Task: estimate the r2SCAN result for Mg2HgZnTe2Se2 (Pmm2).
Answer: cell volume 234.6 Å³ and number of formula units Z 1

Task: estimate the r2SCAN result for Ga$_2$NbPO$_8$ (P-4).
Answer: unit cell volume 215.5 Å³, number of atoms in the cell 12 and volume per atom 17.96 Å³

Task: estimate the HSE06 result for ordered Mg$_{0.25}$Hg$_{0.25}$Zn$_{0.5}$Te$_{0.5}$Se$_{0.5}$ (C2).
Answer: cell volume 453.6 Å³ and number of atoms in the cell 16

Task: estimate the PBEsol result for MgZn$_2$Te$_3$ (Cc).
Answer: volume of the conventional unit cell (24 atoms) 711.8 Å³

Q: What does SevenNet-l3i5 (machine-learned potential) give for Sc$_2$InBN$_4$ (Pm)?
A: The unit cell volume (8 atoms) is 100.3 Å³.

Q: What does r2SCAN+D4 give for rock-salt calcium monosulfide?
A: The unit cell volume is 183.1 Å³, the number of formula units Z is 4 and the volume per atom is 22.89 Å³.

Q: What does r2SCAN give for Sc$_3$Sb$_2$Se (Immm)?
A: The unit cell volume is 285.4 Å³ and the number of atoms in the cell is 12.

Q: What does PBEsol give for Hg$_2$SeTe (Fdd2)?
A: The cell volume V is 1015 Å³ and the number of formula units Z is 8.

Task: estimate the PET-OMat-S (machine-learned potential) result for Ta$_2$WCo$_9$ (R3m).
Answer: unit cell volume (hexagonal axes, 36 atoms) 426.3 Å³

Task: estimate the r2SCAN result for LaNiSi$_2$ (Cmcm).
Answer: unit cell volume 288.0 Å³, number of atoms in the cell 16 and volume per atom 18.00 Å³

Q: What does r2SCAN give for Ca3Au2Bi2 (Cmmm)?
A: The unit cell volume (14 atoms) is 376.2 Å³ and the volume per atom is 26.87 Å³.

Q: What does PBEsol give for LiPd (P-6m2)?
A: The cell volume V (Z = 1) is 26.96 Å³.

Q: What does PET-MAD-S 1.6 (machine-learned potential) give for CdZnPF (P-6m2)?
A: The cell volume (4 atoms) is 73.95 Å³ and the volume per atom is 18.49 Å³.

Q: What does HSE06+D3(BJ) give for AsS$_2$ (C2/m)?
A: The unit cell volume (Z = 4) is 231.0 Å³.

Task: estimate the r2SCAN result for CaSi$_2$S$_5$ (I-42d).
Answer: conventional cell volume 1458 Å³, number of formula units Z 8 and volume per atom 22.78 Å³

Task: estimate the PBEsol result for Sc$_4$FeZn$_3$ (P4/mmm).
Answer: unit-cell volume (8 atoms) 136.6 Å³ and volume per atom 17.08 Å³

Task: estimate the SevenNet-l3i5 (machine-learned potential) result for Cs$_2$NaP (P6$_3$/mmc).
Answer: cell volume V (8 atoms) 310.3 Å³ and volume per atom 38.78 Å³

Q: What does PBEsol give for NiAs-type titanium(II) telluride?
A: The volume of the conventional unit cell is 81.47 Å³ and the number of atoms in the cell is 4.

Q: What does r2SCAN give for CuSiAsS (R3m)?
A: The conventional cell volume (hexagonal axes) is 228.1 Å³, the number of formula units Z is 3 and the volume per atom is 19.01 Å³.

Task: estimate the PET-OMat-S (machine-learned potential) result for Sc5PtAg4 (P4/mmm).
Answer: conventional cell volume (Z = 1) 198.5 Å³

Task: estimate the PBEsol result for LuTbFe$_4$ (F-43m).
Answer: unit cell volume (24 atoms) 348.6 Å³

Q: What does SevenNet-0 (machine-learned potential) give for Sc$_4$SiSe$_3$ (I4/mmm)?
A: The volume of the unit cell (Z = 2) is 334.4 Å³ and the volume per atom is 20.90 Å³.

Q: What does PET-OMat-S+D3(BJ) (machine-learned potential) give for ordered MoS$_{0.5}$SeTe$_{0.5}$ (Cm)?
A: The volume of the unit cell (12 atoms) is 245.4 Å³.

Q: What does r2SCAN+D3(BJ) give for Ga7AlSe8 (P3m1)?
A: The unit-cell volume is 393.4 Å³, the number of atoms in the cell is 16 and the volume per atom is 24.59 Å³.